DFT results

| crystal | symmetry | functional | result |
|---|---|---|---|
| Y3Rh9Ga3Si2 | P-62m | DFT-r2SCAN | resistivity times mean free path along worst axis 45.0 ×10⁻¹⁶ Ω m² |
| Pt8Zn2Ga | C2/m, #12 | DFT-r2SCAN | resistivity times mean free path along worst axis 19.3 ×10⁻¹⁶ Ω m² |
| Ti3NbIn2 | Cmmm, #65 | DFT-r2SCAN | resistivity times mean free path along worst axis 37.0 ×10⁻¹⁶ Ω m² |
| BaY3Ru | Pmma, #51 | DFT-r2SCAN | resistivity times mean free path along worst axis 45.6 ×10⁻¹⁶ Ω m²; spin polarisation of current 4 % |
| HfMn2Ge2 | I4/mmm | DFT-r2SCAN | resistivity times mean free path along worst axis 16.3 ×10⁻¹⁶ Ω m²; spin polarisation of current 28 % |
| Gd3Mg3CuGa2 | P-62m, #189 | DFT-r2SCAN | resistivity times mean free path along worst axis 77.7 ×10⁻¹⁶ Ω m² |
| WPd6Au | P4/mmm, #123 | DFT-r2SCAN | resistivity times mean free path along worst axis 80.2 ×10⁻¹⁶ Ω m² |
| ScNi2Cu3 | P6/mmm, #191 | DFT-r2SCAN | resistivity times mean free path along worst axis 13.9 ×10⁻¹⁶ Ω m² |
| Y2RuPd | P4/mmm, #123 | DFT-r2SCAN | resistivity times mean free path along worst axis 42.5 ×10⁻¹⁶ Ω m² |
| Ca2Co2Rh2IrB4 | Fmmm | DFT-r2SCAN | resistivity times mean free path along worst axis 20.5 ×10⁻¹⁶ Ω m² |
| Ca2PtSn3 | Fmmm, #69 | DFT-r2SCAN | resistivity times mean free path along worst axis 32.5 ×10⁻¹⁶ Ω m² |
| Nb2Fe3Zn | R-3m, #166 | DFT-r2SCAN | resistivity times mean free path along worst axis 24.7 ×10⁻¹⁶ Ω m² |